Computed values

When PtS2 in R-3m (at 6 GPa) is calculated with evGW0@PBEsol, the theoretical E_g is 1.60 eV. In the lab, PtS2 (P-3m1) at ambient pressure shows a band gap of 0.95 eV.

When Hg5Tl2Te in Cm is calculated with r2SCAN, the resistivity × MFP, worst axis is 260 ×10⁻¹⁶ Ω m².

When Cu3Au2Be2 in C2/m is calculated with r2SCAN, the bare Drude plasma energy is 6.85 eV, the lowest bare plasma energy over all polarisations is 5.95 eV, the LSPR quality factor −ε′/ε″ (λ = 633 nm) is 1.1, the solar-weighted absorptance of an optically thick sample is 27 %, the T_lum (film thickness 10 nm) is 32 % and the bandwidth of hyperbolic dispersion is 0.00 eV.

When KAlSiS4 in I-4 is calculated with r2SCAN+rVV10, the hole effective mass in the ab plane is 3.0 m_0 and the effective mass of holes in the c direction is 3.4 m_0.

When Ba2CaPd2 in Immm is calculated with r2SCAN, the L* is 73, the CIE a* is 1, the colour coordinate b* is 4 and the CIELAB chroma C* is 5.

When the (11-1) surface of K3BP2 in C2/c is calculated with r2SCAN, the VBM depth below vacuum is 3.17 eV.

When Mg2Pd3Hg in Cmmm is calculated with r2SCAN, the ε_2^inter(0.5 eV) is 83, the ε_2^inter(0.75 eV) is 43, the ε_2^inter(1 eV) is 26, the ε_2^inter(1.25 eV) is 19, the ε_2^inter(1.5 eV) is 16 and the ε_2^inter(2 eV) is 9.8.

When CrB-type SrGe is calculated with HSE06, the theoretical E_g is 0.00 eV.

We ran r2SCAN on Ag2Al2SSe3 in C2 and found that its static dielectric constant ε_0 is 8.4.

When the (010) face of Ti5TaC6 in C2/m (Ti2C2 termination above TiTaC2) is calculated with r2SCAN, the out-of-plane displacement of outer titanium atoms (positive away from the slab centre) is -0.16 Å and the out-of-plane displacement of outer carbon atoms (positive away from the slab centre) is -0.03 Å.

We ran r2SCAN+rVV10 with HSE06 band edges on the point defect Y(Rb) in Rb2YScTe4 in P2/m (at (0.5, 0.5, 0) on a 1e lattice site) and found that its zero-phonon transition energy for hole capture by the q = +1 defect is 1.14 eV, its lattice relaxation energy for hole capture by the +1 charge state is 0.18 eV, its photoluminescence peak energy for radiative recombination of a valence-band hole with the defect in charge state +1 is 0.96 eV and its emission linewidth at 300 K for hole capture by the +1 charge state is 0.23 eV.

We ran r2SCAN on the (011) face of Ni3RhSi4 in P2_1/m (nonmagnetic calculation) and found that its E_surf is 1.86 J m⁻².

We ran r2SCAN+rVV10 shifted to the HSE06 gap on CuC10N2H6I4Br2 in P-1 and found that its theoretical absorption onset energy minus bandgap is 0.28 eV, its direct absorption onset at α = 10 μm⁻¹ is 3.78 eV, its α_direct at λ = 589 nm is 0.00 per μm and its photovoltaic efficiency limit of a 0.5 μm film from direct optical transitions is 6.9 %.

When monoclinic AlNbO4 in C2/m (+1.5% uniaxial strain along [010]) is calculated with PBEsol, the static dielectric constant ε_0 is 13.8. In experiments on unstrained AlNbO4 (C2/m), the static permittivity is 12 (ceramic, microwave frequency).

We ran r2SCAN on gamma-Bi2MoO6 and found that its average vibrational frequency of the bismuth atoms is 100 cm-1, its average vibrational frequency of the molybdenum atoms is 284 cm-1 and its average vibrational frequency of the oxygen atoms is 405 cm-1.

We ran r2SCAN+U on ZnCoPdO4 in Imma (300 K) and found that its lattice thermal conductivity κ_L is 21 W/m-K, its isotopically pure lattice thermal conductivity is 22 W/m-K, its phonon thermal conductivity for a grain size of 100 nm is 9.9 W/m-K, its lattice thermal diffusivity α_L is 7.3 mm²/s, its constant-volume heat capacity is 2.91 MJ/(m³ K) and its anharmonic phonon linewidth as a percentage of phonon frequency (weighted by heat capacity) is 1.1.

When the point defect Al(Sc) in Sc2S3 in P-1 (2i site, fractional coordinates 0.33, 0.84, 0.48, growth regime where this defect forms most readily) is calculated with r2SCAN with HSE06 band edges, the defect formation energy at the valence band maximum (q = +2) is 0.42 eV, the defect formation energy at the valence band maximum (q = +1) is 0.35 eV and the defect formation energy at the valence band maximum (q = 0) is 0.36 eV.

When RbUV2O8 in P-3m1 is calculated with HSE06, the largest sphere-integrated U moment magnitude is 0.88 Bohr magnetons.

We ran LDA on BeCd2SeTe2 in P3m1 and found that its lowest zone-center optical phonon frequency (negative if imaginary) is 25.33 cm-1.

When Sc4Ir5Zn in P4/mmm is calculated with r2SCAN, the formation enthalpy is -0.96 eV atom⁻¹.

When BaSrNb4O12 in P2/m (+1.2% (100) biaxial strain) is calculated with BEEF-vdW, the average electron effective mass is 0.82 m_0.

When Hg9(AsO4)4 in R3c is calculated with r2SCAN+SOC, the valence-band spin splitting is 6 meV and the conduction band spin-splitting energy is 0.00 meV.

When CsLiPaCl6 in P-31c is calculated with HSE06, the theoretical E_g is 3.46 eV.

We ran PBEsol on LiZn2GaSe4 in I-42m (remark: without LO-TO splitting) and found that its highest optical phonon frequency at Γ is 370 cm-1.

We ran HISS on the (100) face of AgZn2AlSe4 in I-42m (8.6 Å thick film) and found that its VBM depth below vacuum is 6.66 eV.

When YSc2In2N5 in C2/m is calculated with r2SCAN, the ρ is 6.309 g cm⁻³, the mean nearest-neighbour (NN) spacing is 2.276 Å, the unit cell dimension a is 5.684 Å, the b lattice parameter is 16.54 Å, the lattice constant c is 5.681 Å and the lattice angle β of the conventional cell is 109.4 °.

We ran HSE06+D3(BJ) on SnPtS2Se2 in P2/m and found that its theoretical E_g is 1.36 eV.

We ran r2SCAN on Au3Sb in Pnma and found that its mean Bader effective charge Q_B of Au is -0.21 e and its mean Bader effective charge Q_B of Sb is 0.64 e.

When MgCd2Se2S in Cmc2_1 is calculated with r2SCAN, the max. principal κ_L (300 K, BTE, r2SCAN) is 4.89 W/m-K.

We ran r2SCAN on InGeF7 in P2_1 and found that its 5s-projected electron count per In site in the occupied bands is 0.4, its band center ε_5s − E_VBM of occupied In states is -5.01 eV, its 5p-projected electron count per In site in the occupied bands is 0.5, its band center ε_5p − E_VBM of occupied In states is -3.33 eV, its 4s-projected electron count per Ge site in the occupied bands is 0.5 and its band center ε_4s − E_VBM of occupied Ge states is -7.09 eV.

When Sr4Mg2B3C9O15N9 in R3 is calculated with HSE06, the net magnetization is 0.00 μB/atom.

We ran r2SCAN+rVV10 on a Si3Ge(110) [diamond structure (100)]/Ba3P4(010) stack and found that its minimum interfacial distance is 2.34 Å and its interface dipole Δ is 2.34 eV.